orthorhombic YTiO3 by r²SCAN+U → rms displacement of O along the a axis at 298 K 0.077 Å, root mean square displacement (RMSD) of O along the crystallographic b axis at 298 K 0.081 Å, 298 K rms displacement ⟨u_c²⟩^(1/2) of oxygen atoms 0.077 Å
Dy3GaO6 in Cmc21 by r²SCAN → rms displacement of Dy along the a axis at 298 K 0.063 Å, root mean square displacement (RMSD) of Dy along the crystallographic b axis at 298 K 0.064 Å, 298 K rms displacement ⟨u_c²⟩^(1/2) of dysprosium atoms 0.062 Å, rms displacement of Ga along the a axis at 298 K 0.073 Å, root mean square displacement (RMSD) of Ga along the crystallographic b axis at 298 K 0.066 Å, 298 K rms displacement ⟨u_c²⟩^(1/2) of gallium atoms 0.057 Å
AgZr2(PO4)3 in R-3c by r²SCAN → 298 K rms displacement ⟨u_c²⟩^(1/2) of silver atoms 0.092 Å, √⟨u_⊥c²⟩ of Ag at 298 K 0.453 Å, 298 K rms displacement ⟨u_c²⟩^(1/2) of zirconium atoms 0.067 Å, √⟨u_⊥c²⟩ of Zr at 298 K 0.075 Å, 298 K rms displacement ⟨u_c²⟩^(1/2) of phosphorus atoms 0.083 Å, √⟨u_⊥c²⟩ of P at 298 K 0.074 Å
YAcO2Se in P4mm by r²SCAN → 298 K rms displacement ⟨u_c²⟩^(1/2) of selenium atoms 0.095 Å, √⟨u_⊥c²⟩ of Se at 298 K 0.101 Å
hexagonal Gd2O3 by r²SCAN → 298 K rms displacement ⟨u_c²⟩^(1/2) of gadolinium atoms 0.070 Å, √⟨u_⊥c²⟩ of Gd at 298 K 0.072 Å, 298 K rms displacement ⟨u_c²⟩^(1/2) of oxygen atoms 0.089 Å, √⟨u_⊥c²⟩ of O at 298 K 0.089 Å
ScWN3 in P21/m by r²SCAN → rms displacement of N along the a axis at 298 K 0.079 Å, root mean square displacement (RMSD) of N along the crystallographic b axis at 298 K 0.072 Å, 298 K rms displacement ⟨u_c²⟩^(1/2) of nitrogen atoms 0.080 Å
Sr2ZnO3 in Pnma by r²SCAN → rms displacement of Sr along the a axis at 298 K 0.082 Å, root mean square displacement (RMSD) of Sr along the crystallographic b axis at 298 K 0.073 Å, 298 K rms displacement ⟨u_c²⟩^(1/2) of strontium atoms 0.080 Å, rms displacement of Zn along the a axis at 298 K 0.074 Å, root mean square displacement (RMSD) of Zn along the crystallographic b axis at 298 K 0.079 Å, 298 K rms displacement ⟨u_c²⟩^(1/2) of zinc atoms 0.083 Å
Ba3Pt2O9 in R-3c by r²SCAN → 298 K rms displacement ⟨u_c²⟩^(1/2) of barium atoms 0.102 Å, √⟨u_⊥c²⟩ of Ba at 298 K 0.090 Å, 298 K rms displacement ⟨u_c²⟩^(1/2) of platinum atoms 0.077 Å, √⟨u_⊥c²⟩ of Pt at 298 K 0.069 Å, 298 K rms displacement ⟨u_c²⟩^(1/2) of oxygen atoms 0.104 Å, √⟨u_⊥c²⟩ of O at 298 K 0.099 Å
CaAlO(BO3) in Ccc2 by r²SCAN → rms displacement of Ca along the a axis at 298 K 0.083 Å, root mean square displacement (RMSD) of Ca along the crystallographic b axis at 298 K 0.086 Å, 298 K rms displacement ⟨u_c²⟩^(1/2) of calcium atoms 0.093 Å, rms displacement of Al along the a axis at 298 K 0.083 Å, root mean square displacement (RMSD) of Al along the crystallographic b axis at 298 K 0.086 Å, 298 K rms displacement ⟨u_c²⟩^(1/2) of aluminum atoms 0.067 Å
Ba3Al2P4 in Pnma by r²SCAN+rVV10 → rms displacement of P along the a axis at 298 K 0.100 Å, root mean square displacement (RMSD) of P along the crystallographic b axis at 298 K 0.097 Å, 298 K rms displacement ⟨u_c²⟩^(1/2) of phosphorus atoms 0.096 Å
NiGaV3Se8 in R3m by r²SCAN → 298 K rms displacement ⟨u_c²⟩^(1/2) of selenium atoms 0.090 Å, √⟨u_⊥c²⟩ of Se at 298 K 0.091 Å
Sc4AsTe3 in Cmmm by r²SCAN → rms displacement of Sc along the a axis at 298 K 0.100 Å, root mean square displacement (RMSD) of Sc along the crystallographic b axis at 298 K 0.101 Å, 298 K rms displacement ⟨u_c²⟩^(1/2) of scandium atoms 0.104 Å, rms displacement of As along the a axis at 298 K 0.090 Å, root mean square displacement (RMSD) of As along the crystallographic b axis at 298 K 0.092 Å, 298 K rms displacement ⟨u_c²⟩^(1/2) of arsenic atoms 0.085 Å
α-Zr2O(PO4)2 by r²SCAN → rms displacement of O along the a axis at 298 K 0.096 Å, root mean square displacement (RMSD) of O along the crystallographic b axis at 298 K 0.098 Å, 298 K rms displacement ⟨u_c²⟩^(1/2) of oxygen atoms 0.091 Å
calcite LuBO3 in R-3c by r²SCAN → 298 K rms displacement ⟨u_c²⟩^(1/2) of lutetium atoms 0.068 Å, √⟨u_⊥c²⟩ of Lu at 298 K 0.071 Å, 298 K rms displacement ⟨u_c²⟩^(1/2) of boron atoms 0.080 Å, √⟨u_⊥c²⟩ of B at 298 K 0.069 Å, 298 K rms displacement ⟨u_c²⟩^(1/2) of oxygen atoms 0.097 Å, √⟨u_⊥c²⟩ of O at 298 K 0.079 Å
Fr2SrV4O12 in P4/mmm by r²SCAN+U → 298 K rms displacement ⟨u_c²⟩^(1/2) of francium atoms 0.117 Å, √⟨u_⊥c²⟩ of Fr at 298 K 0.124 Å, 298 K rms displacement ⟨u_c²⟩^(1/2) of strontium atoms 0.101 Å, √⟨u_⊥c²⟩ of Sr at 298 K 0.094 Å, 298 K rms displacement ⟨u_c²⟩^(1/2) of vanadium atoms 0.096 Å, √⟨u_⊥c²⟩ of V at 298 K 0.086 Å
Ba5Zn2(BO3)4F2 in C2/c by r²SCAN → rms displacement of Ba along the a axis at 298 K 0.092 Å, root mean square displacement (RMSD) of Ba along the crystallographic b axis at 298 K 0.100 Å, 298 K rms displacement ⟨u_c²⟩^(1/2) of barium atoms 0.097 Å, rms displacement of Zn along the a axis at 298 K 0.093 Å, root mean square displacement (RMSD) of Zn along the crystallographic b axis at 298 K 0.096 Å, 298 K rms displacement ⟨u_c²⟩^(1/2) of zinc atoms 0.101 Å